Computed values

Q: What does r2SCAN give for cubic Sr2ZrRuO6 (space group Fm-3m)?
A: The magnetic moment is 2.0 μB/formula unit.

Q: What does r2SCAN give for trigonal AgMoTeO6 (space group P-31c)?
A: The net moment is 0.00 μB/formula unit.

Q: What does HSEsol give for orthorhombic CsHgScTe3 (space group Cmcm)?
A: The net moment per formula unit is 0.00 μB.

Task: estimate the r²SCAN+rVV10 result for Ti3InO (space group Cmcm).
Answer: magnetic moment 0.00 μB/formula unit

Task: estimate the r2SCAN result for rhombohedral Zn2BiCo3O8 (space group R-3m).
Answer: total spin moment 0.00 μB/formula unit

Q: What does r2SCAN give for trigonal CsRbNa2(O2)2 (space group P-3m1)?
A: The total spin moment is 0.00 μB/formula unit.

Q: What does r2SCAN give for IrPtSb3 (space group R-3)?
A: The net moment per formula unit is 0.00 μB.

Task: estimate the r2SCAN result for orthorhombic V3FeRu2 (space group Cmmm).
Answer: net moment 0.00 μB/formula unit

Task: estimate the r2SCAN result for YAl2Si2 (space group P-3m1).
Answer: net magnetisation 0.00 μB per formula unit

Q: What does PBE give for rhombohedral TiRuV2O6 (space group R3) (remark: another spin order may be lower)?
A: The total spin moment is 4.0 μB/formula unit.

Q: What does r²SCAN+U give for BaNi4O8 (space group R-3m)?
A: The net magnetic moment is 0.00 μB/formula unit.

Q: What does revTPSS give for Ti2Fe3Ga (space group P63/mmc) (remark: doubtful)?
A: The net moment per formula unit is 3.36 μB.

Task: estimate the r2SCAN result for triclinic Bi6CoO12 (space group P-1).
Answer: net magnetisation 0.00 μB per formula unit

Task: estimate the r²SCAN+U result for monoclinic Rb2FeI3Br (space group P2) (remark: the magnetic order is undecided).
Answer: net moment 4.00 μB/formula unit

Task: estimate the r2SCAN result for rhombohedral Sr4MoO6 (space group R-3c).
Answer: magnetic moment 0.00 μB/formula unit

Task: estimate the r²SCAN+U+rVV10 result for monoclinic MnSn2I6 (space group C2/m) (remark: the magnetic order is undecided).
Answer: total magnetic moment 0.00 μB per formula unit